Calculations on Zn<sub>2</sub>AgCu<sub>3</sub>Si<sub>2</sub>S<sub>8</sub> (P1) with DFT-HSE06 yield a mean distance from Ag to its 4 nearest neighbours of 2.508 Å.